Computed values

C2H4NaO6P (space group P2/c) by r²SCAN+rVV10 -> unit cell volume (Z = 4) 562.8 Å³, volume per atom 10.05 Å³
Sr2OBr2 (space group Cmmm) by r2SCAN meta-GGA -> volume of the conventional unit cell (10 atoms) 267.4 Å³
CaGeTe2 (space group P4/mmm) by r2SCAN meta-GGA -> unit cell volume (4 atoms) 119.8 Å³
CuPdAu7 (space group P-31m) by EAM (force field) -> cell volume 291.8 Å³, number of formula units Z 2
paraelectric LiNbO3 (space group R-3c) by r2SCAN meta-GGA -> cell volume (hexagonal axes) 318.8 Å³, number of atoms in the cell 30
CrTiF7 (space group C2221) by r²SCAN+U+rVV10 -> cell volume (36 atoms) 415.8 Å³, volume per atom 11.55 Å³
Cs2Te (space group Pnma) by DFT (PBEsol) -> unit cell volume (Z = 4) 599.3 Å³
BaSrTiSe4 (space group P2_1/m) by PET-OMat-S (machine-learned potential) -> conventional cell volume (Z = 2) 437.6 Å³
LaZnSi (space group I4_1md) by PET-MAD-S 1.6 (machine-learned potential) -> volume of the unit cell (12 atoms) 271.0 Å³
La3Cu4In4 (space group I-43m) by r2SCAN meta-GGA -> unit cell volume (Z = 2) 506.8 Å³, volume per atom 23.04 Å³
Heusler LiPd2Ge (space group Fm-3m) by LAK -> unit cell volume 232.2 Å³, number of atoms in the cell 16
Pd9Cu2Te (space group P4/mmm) by r2SCAN meta-GGA -> unit cell volume 179.8 Å³, number of atoms in the cell 12
YCo4Ga (space group Cmmm) by DFT (PBE) -> conventional cell volume (Z = 2) 173.2 Å³
Sc3CuO (space group P4/mbm) by DFT-LDA -> cell volume 150.6 Å³, number of atoms in the cell 10, volume per atom 15.06 Å³
B2 YRh (space group Pm-3m) by DFT-LDA -> cell volume V (Z = 1) 37.70 Å³
TiNbCN (space group Pmm2) by TM -> unit cell volume 42.85 Å³, number of atoms in the cell 4
SrAlSbTe4 (space group P-1) by r2SCAN meta-GGA -> volume of the unit cell 532.6 Å³, number of formula units Z 2
La4CoSi5O18 (space group Pm) by r2SCAN meta-GGA -> cell volume V (28 atoms) 409.1 Å³, volume per atom 14.61 Å³
CsRb3AuICl2 (space group Pm) by r²SCAN+D3(BJ)-ATM -> volume of the conventional unit cell 335.8 Å³, number of formula units Z 1
LuSi2 (space group I41/amd) by optB88-vdW -> cell volume V (12 atoms) 223.1 Å³
InGa4Sb5 (space group I-4) by HSE06 hybrid DFT -> cell volume V 601.4 Å³, number of formula units Z 2
AcNi2Sn2 (space group P2_1/m) by DFT (PBEsol) -> unit cell volume 206.9 Å³, number of formula units Z 2
BaCa2ZnSnSiO8 (space group P3) by DFT (PBEsol) -> unit cell volume 188.2 Å³, number of atoms in the cell 14
PbSn5Se6 (space group C2/m) by DFT (PBEsol) -> volume of the unit cell (24 atoms) 639.1 Å³, volume per atom 26.63 Å³
GdO2 (space group C2/m) by r2SCAN meta-GGA -> cell volume V (Z = 4) 161.4 Å³
HgO (space group I4/mmm) by rev-vdW-DF2 -> unit cell volume (4 atoms) 58.56 Å³, volume per atom 14.64 Å³
CoCd2TeO6 (space group Fm-3m) by DFT (PBE) -> unit cell volume (40 atoms) 492.2 Å³, volume per atom 12.31 Å³
ordered Hf0.5Zr0.5O2 (space group P2/c) by DFT (PBEsol) -> unit cell volume 167.9 Å³, number of atoms in the cell 12
InTe2 (space group P-3m1) by DFT (PBEsol) -> volume of the unit cell 88.10 Å³, number of atoms in the cell 3, volume per atom 29.37 Å³
1T-PtSe2 (space group P-3m1) by PBE+D3(BJ) -> unit-cell volume (3 atoms) 59.17 Å³
BaTaP2 (space group R-3m) by DFT (PBEsol) -> volume of the unit cell (hexagonal axes) 258.5 Å³, number of atoms in the cell 12
CaWS4 (space group I4_1/a) by PET-OMat-S (machine-learned potential) -> conventional cell volume (24 atoms) 590.5 Å³